DFT results

SrAuSn3 (space group Cmmm), Sn-119 Mossbauer data; r2SCAN; average isomer shift relative to CaSnO3 or SnO2 2.14 mm/s
Ca6Co2Sn7 (space group C2/m), 119Sn Mössbauer spectrum; r2SCAN; average isomer shift relative to CaSnO3 or SnO2 1.97 mm/s
Ba2PdAu3Sn4 (space group P-4m2), 119Sn Mössbauer spectrum; r2SCAN; average isomer shift relative to CaSnO3 or SnO2 2.05 mm/s
HfTiPd2Sn2 (space group Pm), Sn-119 Mossbauer data; r2SCAN; average isomer shift relative to CaSnO3 or SnO2 1.52 mm/s
Mg2RuIrSn4 (space group Amm2), 119Sn Mössbauer spectrum; r2SCAN; average isomer shift relative to CaSnO3 or SnO2 1.75 mm/s